DFT results

Compound & Symmetry & Theory & Unit cell volume [Å³] & Number of atoms in the cell \\
\hline
hexagonal tantalum aluminum boride Ta3AlB8 & P6/mmm & PBEsol & 107.2 & 12 \\